Computed values

r2SCAN meta-GGA gives In1 Rh5 Sc6 (space group Immm) an energy of formation of -0.92 eV/atom. HSE06 hybrid DFT predicts that In2Cu (space group C2/c) has a computed band gap of 0.00 eV. r²SCAN+rVV10 predicts that Cmcm Sr2Ta2O7(010) on Pnma GdGaO3(001) has a work of separation of 1.24 J/m², a shortest distance across of 2.36 Å and an interface dipole of -2.24 eV. r2SCAN meta-GGA gives Nb6IrPt (space group Pm-3) an energy of formation of -0.47 eV/atom.